{"formula": "Ir1 Li1", "sg": "P-6m2", "xc": "DFT (r2SCAN)", "D_calc [g/cm^3]": 12.48, "cohesion energy [eV per atom]": 4.61, "electronic DOS g(E_F) [per eV per atom]": 0.54}
{"formula": "Ca1 Cu1 H1 Si1", "sg": "P-6m2", "xc": "DFT (r2SCAN)", "D_calc [g/cm^3]": 3.89, "cohesion energy [eV per atom]": 3.52, "electronic DOS g(E_F) [per eV per atom]": 0.31}
{"formula": "inverse spinel nickel cobaltite", "sg": "Imma", "measured": "NiCo2O4 (spinel, Fd-3m): density = 5.99 g/cm³ (powder, theoretical (X-ray) density)", "xc": "r2SCAN+U", "D_calc [g/cm^3]": 5.91, "ΔE vs. competing phases [meV per atom]": 27}
{"formula": "TiO2", "sg": "Pmmn", "measured": "TiO2 (rutile, P42/mnm): density = 4.26 g/cm³ (specific gravity), cohesive energy = 6.6 eV per atom", "xc": "r2SCAN+rVV10", "D_calc [g/cm^3]": 4.03, "ΔE vs. competing phases [meV per atom]": 69, "cohesion energy [eV per atom]": 6.85}
{"formula": "Co1 Fe1 H2 O4", "sg": "P21/c", "xc": "r2SCAN+U", "D_calc [g/cm^3]": 4.96, "ΔE vs. competing phases [meV per atom]": 38}
{"formula": "I2 Tl1", "sg": "P-1", "xc": "r2SCAN+rVV10", "D_calc [g/cm^3]": 6.12, "ΔE vs. competing phases [meV per atom]": 44, "cohesion energy [eV per atom]": 2.21}
{"formula": "Pt2 Si1 Ti1", "sg": "Cmcm", "case": "ISPIN = 1", "xc": "DFT (r2SCAN)", "D_calc [g/cm^3]": 12.89, "cohesion energy [eV per atom]": 6.12, "electronic DOS g(E_F) [per eV per atom]": 0.51}
{"formula": "As3 Ca2 Na1", "sg": "Cmcm", "xc": "r2SCAN+rVV10", "D_calc [g/cm^3]": 3.55, "ΔE vs. competing phases [meV per atom]": 124, "cohesion energy [eV per atom]": 3.36, "electronic DOS g(E_F) [per eV per atom]": 0.37}